With r2SCAN with HSE06 band edges, we obtain for barium-site potassium in clinobarylite (Be2BaSi2O7) (growth conditions giving the lowest defect formation energy) (remark: further charges may be stable) a formation energy in the 0 charge state with the Fermi level at the valence band maximum of 1.47 eV and a formation energy in the -1 charge state with the Fermi level at the valence band maximum of 3.10 eV. With r2SCAN with HSE06 band edges, we obtain for a zinc antisite on the cadmium site in Cd2ZnO3 (cadmium zinc oxide) [Imm2, #44] (growth conditions giving the lowest defect formation energy) a formation energy in the +2 charge state with the Fermi level at the valence band maximum of 0.88 eV. Calculations on potassium-site promethium in K2Te (potassium telluride) [Fm-3m, #225] (growth conditions giving the lowest defect formation energy) with r2SCAN+rVV10 with HSE06 band edges (remark: further charges may be stable) yield a formation energy in the +2 charge state with the Fermi level at the valence band maximum of -3.10 eV. With r2SCAN with HSE06 band edges, we obtain for N vacancy in Mg4TiN4 [P-1] (site 2i at 0.34 0.32 0.53, in the growth that favours it most) a formation energy in the +3 charge state with the Fermi level at the valence band maximum of -3.12 eV, a formation energy in the +2 charge state with the Fermi level at the valence band maximum of -2.68 eV, a formation energy in the +1 charge state with the Fermi level at the valence band maximum of -1.37 eV, a formation energy in the 0 charge state with the Fermi level at the valence band maximum of 1.23 eV and a formation energy in the -1 charge state with the Fermi level at the valence band maximum of 4.39 eV.